Computed values

| Compound | Space group | Method | Result |
|---|---|---|---|
| TlInPbBr$_2$I$_2$ | Cm | PET-MAD-S 1.6 (machine-learned potential) | unit-cell volume (14 atoms) 548.5 Å³; volume per atom 39.18 Å³ |
| GeSi$_2$ | I$\bar{4}$m2 | DFT-LDA | volume of the conventional unit cell 247.9 Å³; number of atoms in the cell 12 |
| Ti$_2$VSi$_2$ | P4/mbm | r2SCAN meta-GGA | volume of the unit cell (10 atoms) 144.6 Å³; volume per atom 14.46 Å³ |
| SnGe$_2$STe$_2$ | P3m1 | PET-OMAD-S (machine-learned potential) | volume of the unit cell 152.7 Å³; number of atoms in the cell 6 |
| KHF2 | Fmm2 | r2SCAN meta-GGA | volume of the unit cell 865.9 Å³; number of formula units Z 16; volume per atom 13.53 Å³ |
| RbPO$_2$F$_2$ | Pnma | r2SCAN meta-GGA | unit cell volume 402.2 Å³; number of atoms in the cell 24; volume per atom 16.76 Å³ |
| MgPd2Zn | P4/mmm | OFR2 | unit cell volume 58.27 Å³; number of formula units Z 1 |
| SnC | P6$_3$/mmc | PBE+D3(BJ) | conventional cell volume 89.65 Å³; number of atoms in the cell 4 |
| TiTa | P21/m | EAM (force field) | volume of the conventional unit cell 71.56 Å³; number of formula units Z 2 |
| LuMoCS | Pmmn | DFT (PBE) | unit-cell volume (Z = 4) 238.1 Å³ |
| Cd$_5$Hg$_3$Se$_6$Te$_2$ | R3m | DFT (PBEsol) | unit cell volume (hexagonal axes) 1431 Å³; number of formula units Z 3; volume per atom 29.82 Å³ |
| MgHg$_3$STe$_3$ | Amm2 | r2SCAN meta-GGA | volume of the conventional unit cell 522.0 Å³; number of atoms in the cell 16; volume per atom 32.63 Å³ |
| CSi$_{11}$ | C2 | GFN1-xTB (tight binding) | unit cell volume 474.2 Å³; number of formula units Z 2 |
| ZrVNb$_2$ | Imm2 | DFT (PBEsol) | conventional cell volume 139.5 Å³; number of atoms in the cell 8 |
| C$_3$H$_5$AuClN | P2$_1$/m | rVV10 | volume of the conventional unit cell (22 atoms) 266.9 Å³; volume per atom 12.13 Å³ |
| CaTeO4 | Pbcn | r2SCAN meta-GGA | cell volume V (Z = 4) 332.4 Å³ |